Simulation summary

r2SCAN+rVV10 with HSE06 band edges gives a Th-on-Sr antisite defect in Rb2S4SrTh (P2/m) (remark: further charges may be stable) a double donor level (2+/1+) above Ev of 2.55 eV and a double donor level (2+/1+) below Ec of 0.65 eV. HSE06 hybrid DFT predicts that a P dopant on a Si site in calcium thiosilicate (Pnma) (remark: further charges may be stable) has a transition level (1+/1−) above Ev of 2.68 eV, a transition level (1+/1−) below Ec of 1.57 eV, a transition level (1−/3−) above Ev of 4.22 eV and a transition level (1−/3−) below Ec of 0.03 eV. HSE06 hybrid DFT gives a Sn dopant on a Sb site in CuPdS3Sb (P212121) (remark: further charges may be stable) an acceptor level (0/1−) above Ev of 0.42 eV and an acceptor level (0/1−) below Ec of 0.92 eV. HSE06 hybrid DFT predicts that a F dopant on a S site in 1T-zirconium(IV) sulfide (remark: further charges may be stable) has a donor level (1+/0) above Ev of 1.69 eV and a donor level (1+/0) below Ec of 0.02 eV. r2SCAN with HSE06 band edges gives a La dopant on a Ca site in barium calcium tungstate (I4/m) (remark: further charges may be stable) a donor level (1+/0) above Ev of 3.93 eV and a donor level (1+/0) below Ec of 0.39 eV. r2SCAN with HSE06 band edges predicts that a Nd dopant on a Zn site in zinc silicate-II (remark: 4f levels left out) has a donor level (1+/0) above Ev of 4.67 eV and a donor level (1+/0) below Ec of 0.06 eV. HSE06 hybrid DFT gives a Cl dopant on an O site in CdMg2O3 (P-3m1) (2d site at (1/3, 2/3, 0.81)) (remark: further charges may be stable) a donor level (1+/0) above Ev of 3.62 eV and a donor level (1+/0) below Ec of 0.03 eV. r2SCAN with HSE06 band edges gives a Se dopant on a P site in Cu4P10Sn (R3m) (on the 9b lattice site at 0.16, 0.84, 0.83) a donor level (1+/0) above Ev of 1.03 eV and a donor level (1+/0) below Ec of 0.01 eV. HSE06 hybrid DFT predicts that N on Se's site in Cd3BeSe4 (P-43m) (remark: further charges may be stable) has a transition level (1+/1−) above Ev of 0.33 eV and a transition level (1+/1−) below Ec of 1.79 eV. r2SCAN with HSE06 band edges predicts that a Hf self-interstitial in Ba2HfO4 (I4/mmm) (remark: further charges may be stable) has a transition level (4+/2+) above Ev of 3.96 eV, a transition level (4+/2+) below Ec of 0.89 eV, a double donor level (2+/1+) above Ev of 4.65 eV and a double donor level (2+/1+) below Ec of 0.21 eV. DD-RSH-CAM predicts that a missing Se atom in 3R-molybdenum diselenide (at (0, 0, 0.42), Wyckoff 3a) has an acceptor level (0/1−) above Ev of 0.73 eV, an acceptor level (0/1−) below Ec of 0.65 eV, a double acceptor level (1−/2−) above Ev of 1.17 eV and a double acceptor level (1−/2−) below Ec of 0.20 eV. r2SCAN with HSE06 band edges gives a Br dopant on a Se site in BeHgSe2 (Pna21) (at (0.05, 0.6, 0.67), Wyckoff 4a) (remark: further charges may be stable) a transition level (1+/1−) above Ev of 1.84 eV and a transition level (1+/1−) below Ec of 0.08 eV. DD-RSH-CAM gives a Sn dopant on an In site in Ag2AlInSe4 (I-4) a donor level (1+/0) above Ev of 1.78 eV, a donor level (1+/0) below Ec of 0.32 eV, an acceptor level (0/1−) above Ev of 2.02 eV and an acceptor level (0/1−) below Ec of 0.08 eV. r2SCAN meta-GGA predicts that a Se dopant on an O site in a-Al2HfO5 (average over sites) (remark: the same calculation in HSE06 failed its lab check; a learned potential made the glass) has a double donor level (2+/1+) above Ev of 1.48 eV, a donor level (1+/0) above Ev of 1.34 eV, an acceptor level (0/1−) above Ev of 4.15 eV and a transition level (2+/0) above Ev of 1.41 eV. DD-RSH-CAM gives Li on Ca's site in BaCaGa4O8 (Imm2) a transition level (1+/1−) above Ev of 2.65 eV and a transition level (1+/1−) below Ec of 4.13 eV. HSE06 hybrid DFT predicts that an O self-interstitial in zirconium oxide (P42/nmc) has a transition level (2+/0) above Ev of 1.64 eV, a transition level (2+/0) below Ec of 4.08 eV, a transition level (0/2−) above Ev of 2.48 eV and a transition level (0/2−) below Ec of 3.23 eV. HSE06 hybrid DFT gives Al on Ti's site in TiO2(B) (C2/m) (site 4i at 0.19 0 0.78) an acceptor level (0/1−) above Ev of 1.19 eV and an acceptor level (0/1−) below Ec of 3.19 eV. r2SCAN meta-GGA predicts that Mg on Si's site next to a vacancy of Si in 4H-SiC (P63mc) (remark: Mg_Si–v_Si(-3) can rearrange into a lower defect; Mg_Si–v_Si(-4) may not be converged; Mg_Si–v_Si can rearrange into a lower defect) has a transition level (3−/4−) above Ev of 2.63 eV. r2SCAN+rVV10 with HSE06 band edges gives a F dopant on a Se site in Al2Se2Te (I41md) a transition level (1+/1−) above Ev of 1.83 eV and a transition level (1+/1−) below Ec of 1.46 eV. r2SCAN meta-GGA gives the Cu interstitial in sapphire (aluminium oxide) a triple donor level (3+/2+) above Ev of 0.44 eV and a double donor level (2+/1+) above Ev of 2.05 eV. HSE06 hybrid DFT predicts that a N dopant on an O site in O6SnTi2 (P-31m) has a triple donor level (3+/2+) above Ev of 1.20 eV and a triple donor level (3+/2+) below Ec of 2.27 eV. HSE06 hybrid DFT predicts that a Cu self-interstitial in CuS2Sc (P3m1) has a donor level (1+/0) above Ev of 1.86 eV and a donor level (1+/0) below Ec of 0.04 eV. r2SCAN with HSE06 band edges predicts that Sr on Ag's site in AgGaSiS4 (I-4) (remark: further charges may be stable) has a transition level (1+/1−) above Ev of 2.91 eV, a transition level (1+/1−) below Ec of 0.65 eV, a transition level (1−/3−) above Ev of 3.25 eV and a transition level (1−/3−) below Ec of 0.31 eV. HSE06 hybrid DFT predicts that a Ge-on-Si antisite defect in GeS3Si (P21/c) has a transition level (0/2−) above Ev of 2.15 eV and a transition level (0/2−) below Ec of 0.75 eV. HSE06 hybrid DFT gives an Al dopant on a Mg site in magnesium orthosilicate (Cmc21) (at (0, 0.36, 0.17), Wyckoff 4a) a transition level (1+/1−) above Ev of 5.74 eV and a transition level (1+/1−) below Ec of 1.01 eV. r2SCAN with HSE06 band edges gives Sn on In's site in CuInSiS4 (I-4) a donor level (1+/0) above Ev of 1.59 eV, a donor level (1+/0) below Ec of 1.13 eV, an acceptor level (0/1−) above Ev of 1.89 eV and an acceptor level (0/1−) below Ec of 0.83 eV. HSE06 hybrid DFT predicts that the H interstitial in aluminum orthovanadate (C2/m) has a donor level (1+/0) above Ev of 2.31 eV and a donor level (1+/0) below Ec of 1.56 eV. HSE06 hybrid DFT predicts that a missing O atom in tin(IV) sulfite (P21/c) (site multiplicity 4, Wyckoff letter e, coordinates 0.27 0.16 0.21) has a double donor level (2+/1+) above Ev of 0.96 eV, a double donor level (2+/1+) below Ec of 3.42 eV, a donor level (1+/0) above Ev of 1.89 eV, a donor level (1+/0) below Ec of 2.49 eV, an acceptor level (0/1−) above Ev of 3.10 eV and an acceptor level (0/1−) below Ec of 1.27 eV. r2SCAN+rVV10 with HSE06 band edges gives Cd vacancy in AgCd2InS4 (I-42m) (remark: further charges may be stable) a double acceptor level (1−/2−) above Ev of 0.93 eV and a double acceptor level (1−/2−) below Ec of 0.83 eV. r2SCAN with HSE06 band edges predicts that a missing Ti atom in full-Heusler Fe2SiTi has a transition level (1−/3−) above Ev of 0.90 eV, a transition level (1−/3−) below Ec of 1.03 eV, a transition level (3−/4−) above Ev of 1.10 eV and a transition level (3−/4−) below Ec of 0.83 eV. DD-RSH-CAM predicts that an I dopant on a Se site in CsGaSe3 (P21/c) (site multiplicity 4, Wyckoff letter e, coordinates 0.5 0.67 0.69) has a transition level (1+/1−) above Ev of 1.78 eV and a transition level (1+/1−) below Ec of 1.76 eV. r2SCAN meta-GGA predicts that a substitutional Pt impurity next to a substitutional Zn impurity in silicon-I has an acceptor level (0/1−) above Ev of 0.73 eV.